tetragonal MoK2Cl4 (space group P4/mmm, No. 123); r2SCAN+rVV10; unit cell volume (Z = 2): 393.7 Å³
monoclinic VMoWSe6 (space group Cm, No. 8); rVV10; unit cell volume: 379.9 Å³; number of formula units Z: 2; volume per atom: 21.10 Å³
Tl2CdZnF6 (space group P4/mmm); PET-MAD-S 1.6 (machine-learned potential); unit cell volume (10 atoms): 156.3 Å³
monoclinic Sn4CuPd2Ni (space group C2/m, No. 12); HSE06; unit cell volume (Z = 2): 302.9 Å³
monoclinic Bi2Sb2Te3S3 (space group Cm, No. 8); PBE+D3(BJ); unit cell volume: 573.0 Å³; number of atoms in the cell: 20
tetragonal AlZn3 (space group I4/mmm, No. 139); r2SCAN+rVV10; unit cell volume (Z = 2): 117.5 Å³
Ir3Ge5Si2 (space group I4/mmm); r²SCAN; unit cell volume (40 atoms): 641.2 Å³
monoclinic AuLaBa2O6 (space group C2/m, No. 12); r²SCAN; unit cell volume: 317.6 Å³; number of atoms in the cell: 20; volume per atom: 15.88 Å³
rhombohedral Ga4Co2Sc (space group R-3m, No. 166); r²SCAN; unit cell volume (hexagonal axes): 304.4 Å³; number of formula units Z: 3
tetragonal GaAgPtPd (space group I4/mmm, No. 139); SevenNet-0 (machine-learned potential); unit cell volume (Z = 4): 251.3 Å³
HfSn2SiO8 (space group Immm); PBEsol; unit cell volume: 267.9 Å³; number of atoms in the cell: 24
rhombohedral HgSnCs2Br6 (space group R-3, No. 148); r²SCAN; unit cell volume (hexagonal axes, Z = 3): 1111 Å³
ArSe2 (space group P2); r2SCAN+rVV10; unit cell volume (Z = 3): 311.1 Å³
orthorhombic Al4PtCo2 (space group Imm2, No. 44); EAM (force field) (remark: doubtful: it relaxed to a cell whose proportions differ from the given one's by over 8%); unit cell volume (Z = 2): 201.8 Å³; volume per atom: 14.41 Å³
tetragonal WTaTiC3 (space group I4mm, No. 107); PET-OMat-S (machine-learned potential); unit cell volume: 127.9 Å³; number of formula units Z: 2
trigonal Cd4SSeTe2 (space group P3m1, No. 156); r2SCAN+D3(BJ); unit cell volume (8 atoms): 243.9 Å³
rhombohedral GaIn3S6 (space group R3, No. 146); HSE06; unit cell volume (hexagonal axes): 632.1 Å³; number of formula units Z: 3
trigonal Al3Ga3P4As2 (space group P3m1, No. 156); r²SCAN; unit cell volume: 254.1 Å³; number of atoms in the cell: 12
monoclinic W2SSe3 (space group P2/m, No. 10); GFN1-xTB (tight binding); unit cell volume: 220.3 Å³; number of formula units Z: 2; volume per atom: 18.35 Å³
KLaGeSe4 (space group P21); PBE; unit cell volume: 441.4 Å³; number of formula units Z: 2; volume per atom: 31.53 Å³
rhombohedral SnV (space group R-3m, No. 166); LAK; unit cell volume (hexagonal axes, Z = 3): 111.5 Å³
orthorhombic Pt4La2Mg3Ca (space group C222, No. 21); SevenNet-l3i5 (machine-learned potential); unit cell volume (Z = 2): 447.1 Å³
Rb2TlGe2Cl7 (space group C2/m); r2SCAN+rVV10; unit cell volume (24 atoms): 716.6 Å³
orthorhombic Al2PSb (space group Fdd2, No. 43); PBEsol; unit cell volume: 781.8 Å³; number of formula units Z: 8